[GW (G0W0 from r²SCAN)] CuCrF6 [R-3]: energy separation between the spin-up and spin-down valence band maxima = 1.91 eV, energy separation between the spin-up and spin-down conduction band minima = 2.88 eV, Z factor at the valence band edge = 0.51, Z factor at the conduction band edge = 0.50
[GW (G0W0 from HSE06)] AlTi2O5 [Cmcm]: energy separation between the spin-up and spin-down valence band maxima = 4.19 eV, energy separation between the spin-up and spin-down conduction band minima = 0.28 eV, Z factor at the valence band edge = 0.67, Z factor at the conduction band edge = 0.69